DFT results

| Compound | Symmetry | System | Functional | Remark | Result |
|---|---|---|---|---|---|
| Ti3AuIn2 | P4/mmm | -3% biaxial strain in the (001) plane | rMS-RPBEl | doubtful | E(ε) − E(0) 17.07 meV atom⁻¹ |
| Cu3Nb(PO4)4 | Pm | - | r²SCAN | - | spin polarization of the current -100 % |
| PtAlSi | F-43m | (331) surface | r²SCAN | - | specific surface energy 1.48 J/m2 |
| orthorhombic PdGeS | Pca2_1, No. 29 | n-type conduction | r2SCAN + spin-orbit coupling | The undoped crystal's own electrons and holes change the coefficient by 10 μV/K or more up to 10¹⁹ per cm³ at 600 K and up to 10²⁰ at 900 K, and the second set's often at heavier doping and lower temperature too. Those values hang on the gap, and on giving electrons and holes the same relaxation time. r2SCAN usually makes a gap too narrow. HSE06 gives these bands a gap of 0.46 eV | Seebeck coefficient at 900 K and a carrier concentration of 1e+18 cm⁻³ -98 μV K⁻¹; Seebeck coefficient at 900 K and a carrier concentration of 1e+19 cm⁻³ -142 μV K⁻¹; Seebeck coefficient at 900 K and a carrier concentration of 1e+20 cm⁻³ -194 μV K⁻¹; Seebeck coefficient at 900 K and a carrier concentration of 1e+21 cm⁻³ -102 μV K⁻¹ |
| amorphous Zr53Al47 oxide | - | - | r2SCAN+rVV10 | a learned potential made the glass; this method failed its lab check; its conductivities tend to be low | thermal conductivity at 600 K from Allen-Feldman theory 1.34 W/mK |
| tetragonal HfZn2Ga | P4/mmm, No. 123 | - | r²SCAN | - | maximum ρλ over the transport axes 17.4 ×10⁻¹⁶ Ω m² |
| Y2AlSi | P21/m | - | r²SCAN | - | ⟨V_Bader⟩(Y) 17.9 Å³; ⟨V_Bader⟩(Al) 24.9 Å³; ⟨V_Bader⟩(Si) 33.4 Å³ |
| orthorhombic Ni5CuB6 | Amm2, No. 38 | - | r²SCAN | - | crystal density 7.25 g/cm3; energy above the lowest-energy combination of other phases 68 meV atom⁻¹; cohesive energy of the solid 5.47 eV per atom; density of states at the Fermi level 0.36 per eV per atom |